Calculated properties

Formula  Space group  System  Functional  Result  experiment
BPS4  I222, orthorhombic  -  r2SCAN+rVV10  vibrational entropy (50 K) 18.0 J/(mol K); vibrational entropy (100 K) 46.2 J/(mol K); vibrational entropy (200 K) 97.2 J/(mol K); vibrational entropy (298 K) 138.6 J/(mol K); vibrational entropy (600 K) 228.6 J/(mol K); vibrational entropy (1000 K) 301.2 J/(mol K)  -
NaLi2LaP2  P-3m1  -  r2SCAN meta-GGA  isochoric heat capacity (50 K) 26.4 J/(mol K); isochoric heat capacity (100 K) 71.4 J/(mol K); isochoric heat capacity (200 K) 117.6 J/(mol K); isochoric heat capacity (298 K) 133.2 J/(mol K); isochoric heat capacity (600 K) 145.2 J/(mol K); isochoric heat capacity (1000 K) 148.2 J/(mol K)  -
Ni3CoF8  C222  -  r2SCAN+U  isochoric heat capacity (50 K) 37 J/(mol K); isochoric heat capacity (100 K) 109 J/(mol K); isochoric heat capacity (200 K) 210 J/(mol K); isochoric heat capacity (298 K) 252 J/(mol K); isochoric heat capacity (600 K) 287 J/(mol K); isochoric heat capacity (1000 K) 294 J/(mol K)  -
AgIn2SbTe2  I-4m2  -  r2SCAN, harmonic  zero-point energy by r2SCAN 19.4 meV per atom; vibrational entropy at 298 K by r2SCAN 283.8 J/(mol K)  -
Na3PaTi2Te6  C2/m, monoclinic  -  r2SCAN+rVV10  energy above hull 15 meV/atom; cohesive energy 3.96 eV/atom; states at Fermi level 0.11 per eV per atom; unenhanced Sommerfeld coefficient 3.1 mJ/(mol K²); density 5.72 g/cm³; formation energy with spin-orbit coupling -1.030 eV/atom  -
Heusler VFe2Ga  -  -  DFT (PBEsol)  lowest optical phonon at the zone centre (negative if imaginary) 217.2 cm⁻¹; mean linear thermal expansion coefficient at 300 K 8.151 10⁻⁶/K; mean Grüneisen parameter at 300 K 1.828; heat capacity at constant pressure at 300 K 91.08 J/(mol K); entropy at 298.15 K 96.76 J/(mol K)  -
ferroelectric NaNO2  -  -  r2SCAN meta-GGA  vibrational entropy (50 K) 8.0 J/(mol K); vibrational entropy (100 K) 30.8 J/(mol K); vibrational entropy (200 K) 71.2 J/(mol K); vibrational entropy (298 K) 99.2 J/(mol K); vibrational entropy (600 K) 155.6 J/(mol K); vibrational entropy (1000 K) 202.4 J/(mol K)  standard entropy 103.8 J/(mol K) (298 K)
V3Pd2  I4/mmm, tetragonal  -  r2SCAN meta-GGA  energy above hull 0.0 meV/atom; cohesive energy 4.67 eV/atom; states at Fermi level 0.77 per eV per atom; unenhanced Sommerfeld coefficient 9.05 mJ/(mol K²); density 8.63 g/cm³  -
Y2Pd5PtSi  Cm, monoclinic  -  PBEsol+DMFT  electronic heat capacity coefficient γ 6.264 mJ/(mol K²)  -
Ir  -  -  r2SCAN meta-GGA  heat capacity at constant pressure at 300 K 24.9 J/(mol K); specific heat at 300 K 0.130 J/(g K); electrons part of heat capacity 0.7 J/(mol K)  heat capacity 25.8 J/(mol K) (293 K, listed as c_v)
L12 TiIr3  Pm-3m, cubic  at 5 GPa  PBEsol+DMFT  electronic heat capacity coefficient γ 6.792 mJ/(mol K²)  -
CsCl-type ZrRu  -  -  r2SCAN meta-GGA  isochoric heat capacity (50 K) 10.4 J/(mol K); isochoric heat capacity (100 K) 30.6 J/(mol K); isochoric heat capacity (200 K) 43.6 J/(mol K); isochoric heat capacity (298 K) 47.0 J/(mol K); isochoric heat capacity (600 K) 49.2 J/(mol K); isochoric heat capacity (1000 K) 49.6 J/(mol K)  -